Simulation summary

With r2SCAN+U, we obtain for GaInFe3O6 (#1) a net moment per formula unit of 0.00 μB. Calculations on calcite-type gallium borate with r2SCAN0 yield a net magnetic moment of 0.00 μB per formula unit. With r2SCAN+rVV10, we obtain for SnAs2O7 (#15) a total spin moment of 0.00 μB per formula unit. Calculations on Bi2Sr5Te2S6 (#164) with r2SCAN meta-GGA yield a total magnetic moment per formula unit of 0.00 μB. Calculations on MnOsO4 (C2/m) with r2SCAN+U yield a total spin moment per formula unit of 0.00 μB. With r2SCAN+U, we obtain for Sr2MnSbO6 (I4/m) a magnetic moment of 4.0 μB per formula unit. With r2SCAN meta-GGA, we obtain for W3NbTa6 (#123) a magnetic moment of 0.00 μB/formula unit. Calculations on Bi2Sb (#12) with r2SCAN+rVV10 yield a magnetic moment per formula unit of 0.00 μB. With GGA-PBEsol, we obtain for Fe11Si5 (Pm-3m) a net magnetic moment of 12.11 μB per formula unit. Calculations on NH4H2PBr2 (#12) with r2SCAN+D4 yield a net magnetic moment of 0.00 μB per formula unit. With PBE+U, we obtain for NiLaGe2O7 (#67) (remark: another spin order may be lower) a net magnetic moment of 3.00 μB/formula unit. Calculations on Be3V2As (#194) with r2SCAN meta-GGA yield a magnetic moment of 0.00 μB per formula unit. With r2SCAN meta-GGA, we obtain for RuTcZr2 (#225) a magnetic moment of 0.00 μB per formula unit. With r2SCAN meta-GGA, we obtain for CoMoP (#11) a magnetic moment of 0.1 μB per formula unit. With MS-PBEl, we obtain for Au5PtPdFe (#25) (remark: not the ground state) a net moment per formula unit of 3.66 μB. Calculations on Au3Co (#166) with DFT-LDA (remark: another spin order may be lower) yield a total magnetic moment of 1.74 μB/formula unit.